DFT results

Formula & Case & Method & Zero-phonon energy for electron capture at a centre of charge 0 [eV] & Relaxation energy E_rel (electron capture, initial charge 0) [eV] & Mean phonon energy ħω for electron capture at q = 0 [meV] & Classical barrier for electron capture by multiphonon emission at a center of charge 0 [eV] & Free-to-bound emission peak (radiative electron capture, initial q = 0) [eV] & FWHM at 300 K of the luminescence from electron capture by a centre of charge 0 [eV] \\
\hline
orthorhombic barium metasilicate & Al_{Si} & HSE06 & 5.07 & 1.75 & 51 & 1.58 & 3.32 & 0.81 \\